First-principles data

magnesium beryllium nitride MgBe4N3 (space group P-3m1, No. 164), spin-restricted by r2SCAN meta-GGA → mean atomic volume 7.9 Å³/atom
barium rhodium oxide BaRhO3 (space group P6_3/mmc, No. 194) by OFR2 → mean atomic volume 14.0 Å³/atom
intermetallic TaW2Mo2 (space group P4/mmm, No. 123), spin-restricted by r2SCAN meta-GGA → mean atomic volume 16.1 Å³/atom
KPbHF6 (space group P1, No. 1) by r2SCAN meta-GGA → mean atomic volume 15.2 Å³/atom